First-principles data

Q: What does LAK give for the sodium niobium bismuth oxide Na$_{3}$Nb$_{2}$BiO$_{9}$ [P-3m1] (remark: doubtful)?
A: The m$_{h}$* (harmonic average over directions) is 1.556 m0.

Task: estimate the r2SCAN meta-GGA result for CuAl$_{3}$P$_{2}$Se$_{2}$ [P-4m2].
Answer: m$_{h}$* (harmonic average over directions) 0.669 m0

Task: estimate the r2SCAN meta-GGA result for ordered Sn$_{0.5}$Ge$_{0.5}$Sc$_{2}$Te$_{4}$ [C222] (remark: doubtful).
Answer: m$_{h}$* (harmonic average over directions) 0.196 m0

Q: What does r2SCAN meta-GGA give for the tin zinc oxide Sn$_{2}$ZnO$_{3}$ [P2$_{1}$/m] (remark: doubtful)?
A: The m$_{h}$* (harmonic average over directions) is 2.307 m0.

Task: estimate the DFT (PBEsol) result for the indium aluminum phosphide InAl$_{6}$P$_{7}$ [R3m] (ε_[11-20] = +2%, uniaxial).
Answer: m$_{h}$* (harmonic average over directions) 0.386 m0, strain energy per atom 2.946 meV atom⁻¹ and σ (uniaxial, tension positive) 2.235 GPa

Q: What does r2SCAN+D4 give for BaGaAlS4 [P4/nbm]?
A: The m$_{h}$* (harmonic average over directions) is 0.755 m0.

Q: What does r2SCAN meta-GGA give for Bi$_{2}$SO$_{5}$ [P1]?
A: The m$_{h}$* (harmonic average over directions) is 0.973 m0.

Task: estimate the r2SCAN meta-GGA result for Li$_{2}$SiSSe$_{2}$ [Cmc2$_{1}$].
Answer: m$_{h}$* (harmonic average over directions) 0.904 m0